First-principles data

Q: What does DFT-r2SCAN give for orthorhombic Sc<sub>3</sub>Ag<sub>4</sub>Si<sub>4</sub> (Immm) (remark: metallic, and in good metals electrons carry most of the heat)?
A: The bulk modulus divided by modulus of rigidity is 2.35, the P-wave velocity V<sub>P</sub> is 4.97 km/s, the transverse elastic wave velocity v<sub>t</sub> is 2.59 km/s, the average speed of sound is 2.89 km/s, the Debye temperature is 329 K and the κ<sub>L</sub>,min is 0.82 W m-1 K-1.

Q: What does DFT-r2SCAN give for monoclinic Pd<sub>4</sub>AuIn (C2/m) (remark: metallic, and in good metals electrons carry most of the heat)?
A: The bulk modulus divided by modulus of rigidity is 3.63, the P-wave velocity V<sub>P</sub> is 4.19 km/s, the transverse elastic wave velocity v<sub>t</sub> is 1.88 km/s, the average speed of sound is 2.12 km/s, the Debye temperature is 251 K and the κ<sub>L</sub>,min is 0.70 W m-1 K-1.

Task: estimate the DFT-r2SCAN result for monoclinic calcium dioxide (C2/c).
Answer: bulk modulus divided by modulus of rigidity 2.09, P-wave velocity V<sub>P</sub> 7.18 km/s, transverse elastic wave velocity v<sub>t</sub> 3.88 km/s, average speed of sound 4.33 km/s, Debye temperature 553 K and κ<sub>L</sub>,min 1.5 W m-1 K-1

Task: estimate the DFT-r2SCAN result for orthorhombic calcium silicon nitride (Pna2<sub>1</sub>).
Answer: bulk modulus divided by modulus of rigidity 2.00, P-wave velocity V<sub>P</sub> 8.59 km/s, transverse elastic wave velocity v<sub>t</sub> 4.70 km/s, average speed of sound 5.24 km/s, Debye temperature 675 K and κ<sub>L</sub>,min 1.9 W m-1 K-1